Calculated properties

DFT (r2SCAN) predicts that F5KNa2Zn (Immm, orthorhombic) has a convex hull distance ΔE_hull of 44 meV per atom, a cohesive energy of 3.83 eV per atom and a theoretical density of 3.30 g cm⁻³.

DFT (r2SCAN) gives AcAl2O6Pr (Fm-3m, cubic) an average volume per atom of 11.1 Å³/atom.

hybrid DFT (HSE06) gives ordered CdS0.8Se0.2 (R-3m, rhombohedral) (remark: doubtful: it includes the strain energy of another functional's geometry) a formation enthalpy of -0.64 eV per atom.

mBEEF predicts that a Pd(Rh) center in L12 Rh3Ti (site fraction 1/24) has a D(E) averaged from about 0.4 eV below to about 0.4 eV above EF of 0.766 states/eV per atom.